{"formula": "W2Ni3B5", "sg": "Imm2", "xc": "GGA-PBE", "cell volume [Å³]": 196.2, "number of formula units Z": 2}